r2SCAN+rVV10 predicts that C20H10Cl2N2O2 [P-1] has a ⟨q_Bader⟩(C) of 0.20 e, a ⟨q_Bader⟩(H) of 0.17 e, a ⟨q_Bader⟩(O) of -1.23 e, a ⟨q_Bader⟩(N) of -1.36 e and a ⟨q_Bader⟩(Cl) of -0.25 e.
r2SCAN+rVV10 with HSE06 band edges predicts that the tetragonal GeO2(100)/monoclinic As2Te3(001) heterointerface has a band offset VBM(GeO2) − VBM(As2Te3) of -4.20 eV and a band offset CBM(GeO2) − CBM(As2Te3) of -1.12 eV.
r2SCAN+rVV10 gives Cs2MgCdBr6 [R-3m] a m_e* of 0.43 m₀.
r2SCAN+rVV10 predicts that C20H20Cl4I2N4 [P-1] has a convex hull distance ΔE_hull of 326 meV atom⁻¹, a cohesion energy of 4.60 eV atom⁻¹, a crystal density of 2.08 g/cm³ and an E_form (SOC) of -0.038 eV atom⁻¹.
r²SCAN predicts that the (111) surface of B2 PdCu [Pm-3m] (ending in half a plane of Pd over Cu) has a surface energy of 1.90 J/m².
r²SCAN predicts that Sc4MnPt5 [P4/mmm] has an average Bader volume per Sc atom of 10.0 Å^3, an average Bader volume per Mn atom of 10.9 Å^3 and an average Bader volume per Pt atom of 24.2 Å^3.
r2SCAN+rVV10 predicts that P63mc InN(10-10) on Fm-3m ThO2(111) has a work of separation (WoS) of 1.18 J/m², a shortest interatomic distance across the interface of 2.21 Å and an interface dipole potential of 0.81 eV.
r2SCAN+U predicts that Na2VMoO6 [P1] has a largest local moment of 0.64 μB, a saturation magnetic polarisation J_s of 0.00 T and a lowest energy among non-FM spin configurations, referenced to FM of -44 meV per magnetic atom.
r²SCAN gives La3Fe [P-1] a Fermi-level density of states of 0.81 per eV per atom.
GGA-PBEsol gives InGa2BSb4 [R3m] a softest optical mode frequency at q = 0 (negative if unstable) of 30.07 cm^-1.
r²SCAN gives Ta3VW [C2/m] a Ta 5d orbital occupancy per atom of 4.0, a normalized first moment of the occupied Ta 5d projected density of states about E_F of -1.99 eV, a V 3d orbital occupancy per atom of 3.8, a normalized first moment of the occupied V 3d projected density of states about E_F of -1.40 eV, a W 5d orbital occupancy per atom of 5.1 and a normalized first moment of the occupied W 5d projected density of states about E_F of -2.06 eV.
r2SCAN+rVV10 gives the monoclinic MoO2(10-1)/hexagonal Si3N4(10-10) interface a shortest interatomic distance across the interface of 1.67 Å and an interface dipole potential of -1.28 eV.